DFT results

BaRhPdSn2 (P4/nmm)
functional: r²SCAN
plasma energy: 4.0 eV
root mean square Fermi speed: 0.58 ×10⁶ m/s
coupling weighted logarithmic mean phonon energy: 9.6 meV
coupling weighted root mean square phonon energy: 12 meV
lambda times mean square phonon energy: 48 meV²
phonon energy below which half of lambda lies: 9.4 meV

CaZn (Cmcm)
functional: r²SCAN
plasma energy: 5.1 eV
root mean square Fermi speed: 0.59 ×10⁶ m/s
states of both spins at Fermi level: 0.77 per eV per atom
electron phonon coupling lambda: 0.41
transport electron phonon coupling: 0.41
phonon energy below which half of the transport coupling lies: 12 meV

MnPtAl (P6_3/mmc)
functional: PBEsol
plasma energy (carriers by spin, majority): 4.0 eV
states at Fermi level (carriers by spin, majority): 0.20 per eV per atom
electron phonon coupling lambda (carriers by spin, majority): 0.23
transport electron phonon coupling (carriers by spin, majority): 0.24
plasma energy (carriers by spin, minority): 3.7 eV
states at Fermi level (carriers by spin, minority): 0.37 per eV per atom

NbPt2 (Immm)
functional: r²SCAN
plasma energy: 6.4 eV
root mean square Fermi speed: 0.68 ×10⁶ m/s
states of both spins at Fermi level: 0.53 per eV per atom
electron phonon coupling lambda: 0.43
transport electron phonon coupling: 0.46
phonon energy below which half of the transport coupling lies: 17 meV

W2CoB2 (Immm)
functional: PBEsol+SOC
plasma energy (a): 4.0 eV
plasma energy (b): 4.6 eV
plasma energy (c): 3.6 eV

RhPd4Zn5 (P4/mmm)
functional: r²SCAN
plasma energy: 5.8 eV
root mean square Fermi speed: 0.84 ×10⁶ m/s
states of both spins at Fermi level: 0.25 per eV per atom
electron phonon coupling lambda: 0.20
transport electron phonon coupling: 0.20
phonon energy below which half of the transport coupling lies: 12 meV

HfAg (P4/nmm)
functional: r²SCAN
plasma energy (a): 4.7 eV
plasma energy (c): 3.8 eV

Y2Ir2Cu (Immm)
functional: PBEsol+SOC
plasma energy: 3.5 eV
root mean square Fermi speed: 0.35 ×10⁶ m/s
states of both spins at Fermi level: 0.72 per eV per atom
electron phonon coupling lambda: 0.52
transport electron phonon coupling: 0.51
phonon energy below which half of the transport coupling lies: 11 meV

NiCu (P4/nmm)
functional: PBEsol
plasma energy (carriers by spin, majority): 4.8 eV
states at Fermi level (carriers by spin, majority): 0.20 per eV per atom
electron phonon coupling lambda (carriers by spin, majority): 0.071
transport electron phonon coupling (carriers by spin, majority): 0.072
plasma energy (carriers by spin, minority): 2.9 eV
states at Fermi level (carriers by spin, minority): 1.33 per eV per atom

Mg4Ir2GeSi (P-6m2)
functional: PBEsol+SOC
plasma energy: 4.8 eV
root mean square Fermi speed: 0.76 ×10⁶ m/s
coupling weighted logarithmic mean phonon energy: 17 meV
coupling weighted root mean square phonon energy: 24 meV
lambda times mean square phonon energy: 150 meV²
phonon energy below which half of lambda lies: 15 meV

ThPd2Ge2 (I4/mmm)
functional: PBEsol+SOC
plasma energy: 4.9 eV
root mean square Fermi speed: 0.62 ×10⁶ m/s
states of both spins at Fermi level: 0.45 per eV per atom
electron phonon coupling lambda: 0.49
transport electron phonon coupling: 0.49
phonon energy below which half of the transport coupling lies: 8.9 meV

CoSbTe (Pmn21)
functional: r²SCAN
plasma energy: 1.9 eV
root mean square Fermi speed: 0.38 ×10⁶ m/s
states of both spins at Fermi level: 0.19 per eV per atom
electron phonon coupling lambda: 0.07
transport electron phonon coupling: 0.09
phonon energy below which half of the transport coupling lies: 22 meV

Tb2Au2In (P4/mbm)
functional: r²SCAN
plasma energy: 3.8 eV
root mean square Fermi speed: 0.44 ×10⁶ m/s
coupling weighted logarithmic mean phonon energy: 6.8 meV
coupling weighted root mean square phonon energy: 9.2 meV
lambda times mean square phonon energy: 50 meV²
phonon energy below which half of lambda lies: 7.7 meV

HfTiN2 (P4/mmm)
functional: r²SCAN
plasma energy: 7.9 eV
root mean square Fermi speed: 0.79 ×10⁶ m/s
states of both spins at Fermi level: 0.40 per eV per atom
electron phonon coupling lambda: 1.03
transport electron phonon coupling: 1.43
phonon energy below which half of the transport coupling lies: 20 meV

Ca3Ir4Ge4 (I-43m)
functional: PBEsol+SOC
plasma energy: 2.0 eV
root mean square Fermi speed: 0.20 ×10⁶ m/s
states of both spins at Fermi level: 0.73 per eV per atom
electron phonon coupling lambda: 0.68
transport electron phonon coupling: 0.72
phonon energy below which half of the transport coupling lies: 14 meV

ordered TiSb0.5P0.5 (P6_3/mmc)
functional: PBEsol+SOC
plasma energy: 2.1 eV
root mean square Fermi speed: 0.32 ×10⁶ m/s
coupling weighted logarithmic mean phonon energy: 25 meV
coupling weighted root mean square phonon energy: 31 meV
lambda times mean square phonon energy: 120 meV²
phonon energy below which half of lambda lies: 29 meV

1H-CaAlSi (P-6m2)
functional: r²SCAN
plasma energy: 4.3 eV
root mean square Fermi speed: 0.71 ×10⁶ m/s
states of both spins at Fermi level: 0.32 per eV per atom
electron phonon coupling lambda: 0.85
transport electron phonon coupling: 0.78
phonon energy below which half of the transport coupling lies: 8.2 meV

Ca2InN (Cmcm)
functional: r²SCAN
plasma energy (a): 4.0 eV
plasma energy (b): 0.53 eV
plasma energy (c): 2.8 eV

La2Pd6Zn (P-3m1)
functional: r²SCAN
plasma energy: 3.8 eV
root mean square Fermi speed: 0.64 ×10⁶ m/s
coupling weighted logarithmic mean phonon energy: 11 meV
coupling weighted root mean square phonon energy: 13 meV
lambda times mean square phonon energy: 28 meV²
phonon energy below which half of lambda lies: 11 meV

Ni3In2Se2 (R-3m)
functional: r²SCAN
plasma energy: 3.2 eV
root mean square Fermi speed: 0.35 ×10⁶ m/s
states of both spins at Fermi level: 0.54 per eV per atom
electron phonon coupling lambda: 0.32
transport electron phonon coupling: 0.33
phonon energy below which half of the transport coupling lies: 12 meV

YMgRh (Pnma)
functional: r²SCAN
plasma energy: 3.8 eV
root mean square Fermi speed: 0.48 ×10⁶ m/s
coupling weighted logarithmic mean phonon energy: 12 meV
coupling weighted root mean square phonon energy: 16 meV
lambda times mean square phonon energy: 76 meV²
phonon energy below which half of lambda lies: 13 meV

YPdCuSi2 (I-4m2)
functional: r²SCAN
plasma energy: 5.5 eV
root mean square Fermi speed: 0.78 ×10⁶ m/s
states of both spins at Fermi level: 0.32 per eV per atom
electron phonon coupling lambda: 0.30
transport electron phonon coupling: 0.31
phonon energy below which half of the transport coupling lies: 17 meV